Calculations on Co$_{2}$Ni$_{3}$Cu [P4/mmm] with PET-OMat-S (machine-learned potential) yield a unit cell volume (Z = 1) of 65.69 Å³.
Calculations on ScRuRh2B [P4/mmm] with revTPSS yield a unit cell volume (Z = 1) of 68.17 Å³.
Calculations on Cd$_{2}$HgZnTe$_{4}$ [Pm] with r2SCAN meta-GGA yield a unit cell volume of 268.4 Å³ and a number of formula units Z of 1.
Calculations on Zr3Ag2PdAl3 [P-62m] with DFT (PBEsol) yield a volume of the conventional unit cell (Z = 1) of 161.6 Å³ and a volume per atom of 17.95 Å³.
Calculations on LaY7O12 [C2/c] with HSE06 hybrid DFT yield a cell volume V of 1218 Å³ and a number of atoms in the cell of 80.
With SG4, we obtain for GeSi$_{7}$C$_{2}$ [R3m] a unit cell volume (hexagonal axes) of 479.3 Å³ and a number of formula units Z of 3.
With PET-MAD-S 1.6 (machine-learned potential), we obtain for PdSn$_{4}$ [Ccce] a conventional cell volume (Z = 4) of 484.2 Å³.
Calculations on ScY2N3 [P-3m1] with MACE-MPA-0 (machine-learned potential) yield a unit cell volume (6 atoms) of 82.25 Å³ and a volume per atom of 13.71 Å³.
With r²SCAN+D3(BJ)-ATM, we obtain for ordered ZrTaSi$_{0.75}$Ge$_{0.25}$ [Amm2] a conventional cell volume (24 atoms) of 434.3 Å³.
Calculations on Si$_{2}$N$_{2}$O [Cmc2$_{1}$] with SevenNet-0 (machine-learned potential) yield a volume of the conventional unit cell (Z = 4) of 243.6 Å³.
With DFT (PBEsol), we obtain for AuAg$_{2}$Zn [I4/mmm] a cell volume V (8 atoms) of 128.6 Å³.
Calculations on YRuPO [P4/nmm] with DFT (PBEsol) yield a cell volume of 121.2 Å³, a number of atoms in the cell of 8 and a volume per atom of 15.16 Å³.
Calculations on Pt3SnO8 [P2/m] with r2SCAN meta-GGA yield a cell volume (Z = 1) of 143.3 Å³.
With r²SCAN+rVV10, we obtain for P2-NaCoO$_{2}$ [P6$_{3}$/mmc] a unit cell volume (Z = 2) of 73.92 Å³.
Calculations on Ti6Sn2B [P-62m] with r2SCAN meta-GGA yield a conventional cell volume (Z = 1) of 151.3 Å³.
Calculations on YAlN$_{2}$ [R$\bar{3}$m] with DFT (PBE) yield a unit cell volume (hexagonal axes) of 138.9 Å³ and a number of formula units Z of 3.